{"compound": "monoclinic ZrO2", "space_group": "P21/c", "system": "Ca on Zr's site next to La on Zr's site", "method": "HSE06 hybrid DFT", "remark": "the host may rearrange around Ca_Zr–La_Zr(+2); the host may rearrange around Ca_Zr(0); the host may rearrange around La_Zr(+2)", "binding energy Eb (positive = bound) for Ca_Zr^0 + La_Zr^2+ ⇌ (Ca_Zr-La_Zr)^2+ [eV]": 0.81}
{"compound": "alpha-quartz silicon(IV) oxide", "system": "C_Si-Sn_Si", "method": "HSE06 hybrid DFT", "binding energy Eb (positive = bound) for C_Si^1+ + Sn_Si^0 ⇌ (C_Si-Sn_Si)^1+ [eV]": 0.57, "binding energy Eb (positive = bound) for C_Si^0 + Sn_Si^0 ⇌ (C_Si-Sn_Si)^0 [eV]": 0.55}
{"compound": "bixbyite indium sesquioxide", "space_group": "Ia-3", "system": "Hf_In-Vac_O", "method": "HSE06 hybrid DFT", "binding energy Eb (positive = bound) for Hf_In^1+ + Vac_O^2+ ⇌ (Hf_In-Vac_O)^3+ [eV]": -1.02, "binding energy Eb (positive = bound) for Hf_In^1+ + Vac_O^1+ ⇌ (Hf_In-Vac_O)^2+ [eV]": -0.82, "binding energy Eb (positive = bound) for Hf_In^1+ + Vac_O^1+ + e⁻ ⇌ (Hf_In-Vac_O)^1+ [eV]": -0.59}
{"compound": "elemental silicon", "system": "In_Si-H_i", "method": "r2SCAN meta-GGA", "binding energy Eb (positive = bound) for In_Si^1- + H_i^1+ ⇌ (In_Si-H_i)^0 [eV]": 0.96}
{"compound": "monoclinic HfO2", "space_group": "P21/c", "system": "Nb on Hf's site next to Sc on Hf's site", "method": "HSE06 hybrid DFT", "remark": "the host may rearrange around Sc_Hf(+1)", "binding energy Eb (positive = bound) for Fermi level at the host's own trapped hole's level [eV]": -0.06}
{"compound": "wurtzite ZnO", "space_group": "P63mc", "system": "In on Zn's site next to Li on Zn's site", "method": "HSE06 hybrid DFT", "remark": "a level of Li_Zn(0) may be missing; Li_Zn probably holds its hole too weakly here", "binding energy Eb (positive = bound) for EF at the VBM [eV]": 0.43, "binding energy Eb (positive = bound) for neutral defects [eV]": 2.96}
{"compound": "ordered Hf0.5Zr0.5O2", "space_group": "Pc", "system": "Al_Hf-W_Hf, ordered mixed crystal", "method": "HSE06 hybrid DFT", "remark": "some electrons of Al_Hf–W_Hf(-5) may be the host's own; Al_Hf–W_Hf(-5) may not be converged; some electrons of W_Hf(-6) may be the host's own; W_Hf(-6) may not be converged; the host may rearrange around W_Hf(-6)", "binding energy Eb (positive = bound) for EF at the CBM [eV]": -0.14}
{"compound": "beta-gallia", "system": "Be_Ga-H_i", "method": "PBE0", "binding energy Eb (positive = bound) for Be_Ga^0 + H_i^1+ ⇌ (Be_Ga-H_i)^1+ [eV]": 0.33, "binding energy Eb (positive = bound) for Be_Ga^1- + H_i^1+ ⇌ (Be_Ga-H_i)^0 [eV]": 0.97}
{"compound": "α-aluminium oxide", "system": "Ca_Al-Ca_Al", "method": "HSE06 hybrid DFT", "binding energy Eb (positive = bound) for EF at midgap [eV]": -0.41, "binding energy Eb (positive = bound) for EF at the CBM [eV]": -0.41, "binding energy Eb (positive = bound) for neutral defects [eV]": 0.94}
{"compound": "wurtzite AlN", "space_group": "P63mc", "system": "Y on Al's site next to Zr on Al's site", "method": "PBE0", "binding energy Eb (positive = bound) for Y_Al^0 + Zr_Al^1+ ⇌ (Y_Al-Zr_Al)^1+ [eV]": 0.00, "binding energy Eb (positive = bound) for Y_Al^0 + Zr_Al^0 ⇌ (Y_Al-Zr_Al)^0 [eV]": 0.24, "binding energy Eb (positive = bound) for Y_Al^0 + Zr_Al^1- ⇌ (Y_Al-Zr_Al)^1- [eV]": 0.54}
{"compound": "rhombohedral lanthanum aluminum oxide", "system": "Vac_Al-H_i", "method": "HSE06 hybrid DFT", "remark": "the host may rearrange around v_Al–H_i(0); a level of v_Al–H_i may be missing", "binding energy Eb (positive = bound) for neutral defects [eV]": 6.28}
{"compound": "gallium monoarsenide", "system": "C_As-Li_i", "method": "HSE06 hybrid DFT", "binding energy Eb (positive = bound) for EF at the VBM [eV]": 0.25, "binding energy Eb (positive = bound) for EF at midgap [eV]": 0.25, "binding energy Eb (positive = bound) for EF at the CBM [eV]": 0.25, "binding energy Eb (positive = bound) for neutral defects [eV]": 1.60}
{"compound": "monoclinic indium gallium zinc oxide", "space_group": "P2/m", "system": "Vac_O-Vac_O, ordered mixed crystal", "method": "PBE0", "binding energy Eb (positive = bound) for Vac_O^0 + Vac_O^2+ ⇌ (Vac_O-Vac_O)^2+ [eV]": 0.88, "binding energy Eb (positive = bound) for Vac_O^0 + Vac_O^0 ⇌ (Vac_O-Vac_O)^0 [eV]": 0.15}
{"compound": "hexagonal germanium oxide", "system": "P_Ge-Vac_Ge", "method": "r2SCAN meta-GGA", "remark": "the host may rearrange around P_Ge–v_Ge(0); P_Ge–v_Ge can rearrange into a lower defect; v_Ge can rearrange into a lower defect", "binding energy Eb (positive = bound) for P_Ge^1+ + Vac_Ge^1- ⇌ (P_Ge-Vac_Ge)^0 [eV]": 1.96}